hexagonal Mo1 Se2 Te2 W1 in No. 187 was studied in r2SCAN+rVV10, where its electron density of states mass equals 1.5 m_e, its effective density of conduction states at 300 K equals 4.8e+19 per cm³, its distance to the next conduction band equals 0.67 eV, its hole mass equals 1.3 m_e, its hole density of states mass equals 2.5 m_e and its effective density of valence states at 300 K equals 9.8e+19 per cm³.

Within r²SCAN, rhombohedral Ba2 Li2 O6 Te1 in No. 166 is found to have an electron density of states mass of 0.52 m_e, an effective density of conduction states at 300 K of 9.5e+18 per cm³, a distance to the next conduction band of 1.73 eV, a hole mass of 2.5 m_e, a hole density of states mass of 3.2 m_e and an effective density of valence states at 300 K of 1.4e+20 per cm³.

monoclinic Pa2 Rb3 Se6 Tl1 in No. 12 was studied in r2SCAN+rVV10, where its electron density of states mass equals 8.7 m_e, its effective density of conduction states at 300 K equals 6.5e+20 per cm³, its distance to the next conduction band of its spin equals 0.06 eV, its hole density of states mass equals 18 m_e, its effective density of valence states at 300 K equals 2e+21 per cm³ and its distance to the next valence band of its spin equals 0.05 eV.

beta-MgSO$_{4}$ was studied in r²SCAN, where its electron density of states mass equals 0.51 m_e, its effective density of conduction states at 300 K equals 9.2e+18 per cm³, its distance to the next conduction band equals 1.71 eV, its hole mass equals 2.7 m_e, its hole density of states mass equals 5.0 m_e and its effective density of valence states at 300 K equals 2.8e+20 per cm³.

orthorhombic C2 Eu1 Na1 O6 in No. 26 was studied in r²SCAN, where its electron density of states mass equals 7.4 m_e, its effective density of conduction states at 300 K equals 5.1e+20 per cm³, its distance to the next conduction band of its spin equals 0.00 eV, its distance to the conduction bottom of the other spin equals 4.17 eV, its hole mass equals 7.2 m_e and its hole density of states mass equals 5.7 m_e.

SrSbAsO6 in P312 was studied in r²SCAN, where its electron density of states mass equals 0.44 m_e, its effective density of conduction states at 300 K equals 7.4e+18 per cm³, its distance to the next conduction band equals 2.34 eV, its hole mass equals 7.2 m_e, its hole density of states mass equals 13 m_e and its effective density of valence states at 300 K equals 1.2e+21 per cm³.

monoclinic C$_{9}$H$_{16}$O$_{4}$ in No. 15 was studied in r2SCAN+rVV10, where its electron density of states mass equals 9.5 m_e, its effective density of conduction states at 300 K equals 7.3e+20 per cm³, its distance to the next conduction band equals 0.00 eV, its hole mass equals 4.4 m_e, its hole density of states mass equals 8.2 m_e and its effective density of valence states at 300 K equals 5.9e+20 per cm³.

monoclinic Bi1 Fe1 O4 Sr1 in No. 11 was studied in r2SCAN+U, where its electron density of states mass equals 3.8 m_e, its effective density of conduction states at 300 K equals 1.9e+20 per cm³, its distance to the next conduction band of its spin equals 0.17 eV, its hole mass equals 11 m_e, its hole density of states mass equals 12 m_e and its effective density of valence states at 300 K equals 9.9e+20 per cm³.